When Cr1 Na1 O6 Pu1 (space group P2₁/c, No. 14) is calculated with r2SCAN shifted to the HSE06 gap, the onset of direct absorption at 1 per μm is 2.99 eV, the theoretical onset above band gap is 0.02 eV, the onset of direct absorption at 10 per μm is 3.05 eV, the direct absorption at 589 nm is 0.00 per μm and the efficiency of an ideal solar cell 0.5 μm thick by direct absorption is 4.2 %.